First-principles data

Boltzmann transport at a constant relaxation time (r2SCAN's bands fitted to HSE06's, with spin-orbit coupling) predicts that Na2PdH4 (space group I4/mmm) (temperature: 600, bands: hse06, doping: 21) has an n-type Seebeck coefficient S (CRTA, n = 10²¹ cm⁻³, T = 600 K) of -61 uV/K, a conductivity effective mass m*$_c$ at 600 K for an electron concentration of 10²¹ cm⁻³ of 0.51 m_e, an n-type Fermi surface complexity factor N$_v$*K* (10²¹ cm⁻³, 600 K) of 2.9, an n-type PF_max (600 K, τ = 10 fs) of 24.8 μW/(cm K²), an n-type PF_max (best axis, 600 K, τ = 10 fs) of 25.0 μW/(cm K²) and an n-type power factor anisotropy at 600 K (best-axis peak over worst-axis value at the same doping) of 1.0. a constant relaxation time in r2SCAN with spin-orbit coupling predicts that marcasite FeS$_2$ (space group Pnnm, No. 58) (temperature: 600, doping: 21) has an n-type Seebeck coefficient S (CRTA, n = 10²¹ cm⁻³, T = 600 K) of -242 uV/K and a p-type Seebeck coefficient S (CRTA, p = 10²¹ cm⁻³, T = 600 K) of 212 uV/K.